Calculated properties

Formula & Symmetry & Case & Functional & Unit-cell edge length a [Å] & Unit-cell edge length c [Å] & Mass per unit volume [g/cm³] & Average nearest-neighbor distance ⟨dNN⟩ [Å] & Shortest C nearest-neighbour distance [Å] & Maximum first-shell C–neighbour separation r_max [Å] & observed \\
\hline
2H-silicon carbide & P63mc, no. 186 & -2.4% uniaxial strain along [0001] & PBEsol & 3.085 & 4.929 & 3.277 & 1.869 & 1.869 & 1.878 & unstrained SiC (2H wurtzite, P63mc): density 3.2 g/cm³ (single crystal, X-ray density, X-ray diffraction); unstrained SiC (2H, P63mc): a = 3.081, c = 5.037 Å (300 K) \\